Computed values

TaP (P-6m2) / MACE-MPA-0 (machine-learned potential) / cell volume (2 atoms) 30.89 Å³ / volume per atom 15.45 Å³
Ga3InO6 (Cm) / GFN1-xTB (tight binding) / cell volume (20 atoms) 232.8 Å³ / volume per atom 11.64 Å³